Computed values

We ran PET-OMat-S (machine-learned potential) on CaAlGa$_3$ intermetallic [I$\bar{4}$m2, no. 119] and found that its unit cell volume (10 atoms) is 206.4 Å³.

We ran DFT-r2SCAN on Mg7S2Se2Te3 [R3m] and found that its unit cell volume (hexagonal axes, 42 atoms) is 1181 Å³.

When yttrium aluminum oxide (YAlO$_3$) [R$\bar{3}$c, no. 167] is calculated with DFT-PBEsol, the unit cell volume (hexagonal axes, 30 atoms) is 302.7 Å³.

When LaSc [P4/mmm] is calculated with optB88-vdW, the unit cell volume is 61.06 Å³ and the number of formula units Z is 1.

When Rb2ThCl4IBr [Cm] is calculated with DFT-HSE06, the unit cell volume is 696.3 Å³, the number of atoms in the cell is 18 and the volume per atom is 38.68 Å³.

When Mg6VO7 [R-3] is calculated with r2SCAN+U, the unit cell volume (hexagonal axes, 42 atoms) is 396.5 Å³.

We ran HSE12s on Ru3Ga [Fm-3m] and found that its unit cell volume (16 atoms) is 221.4 Å³ and its volume per atom is 13.84 Å³.

We ran RPBE on Y5Pb3 [P63/mcm] and found that its unit cell volume is 488.5 Å³ and its number of formula units Z is 2.

We ran DFT-r2SCAN on niobium oxide (Nb$_9$O) [P$\bar{3}$m1, no. 164] and found that its unit cell volume is 508.2 Å³, its number of atoms in the cell is 30 and its volume per atom is 16.94 Å³.

When B19 AuTi martensite is calculated with DFT-PBEsol, the unit cell volume is 65.05 Å³ and the number of formula units Z is 2.

We ran SevenNet-l3i5 (machine-learned potential) on ilmenite-type LiNbO3 [R-3] and found that its unit cell volume (hexagonal axes) is 350.5 Å³, its number of formula units Z is 6 and its volume per atom is 11.68 Å³.

When cerium zirconium oxide (CeZr$_7$O$_{16}$) [P$\bar{4}$m2, no. 115] is calculated with DFT-r2SCAN, the unit cell volume (Z = 1) is 277.4 Å³.